First-principles data

compound  space group  theory  result
tetragonal SrTiO3  I4/mcm  PBEsol  cell volume V 235.4 Å³; number of atoms in the cell 20; volume per atom 11.77 Å³
PtCu6  R-3m  r2SCAN+D3(BJ)  cell volume V (hexagonal axes) 249.0 Å³; number of formula units Z 3; volume per atom 11.86 Å³
BaMgF2Br2  Cm, #8  r2SCAN  cell volume V (Z = 4) 562.7 Å³
GaSn2Sb  I-42d, #122  r2SCAN+rVV10  cell volume V 509.6 Å³; number of atoms in the cell 16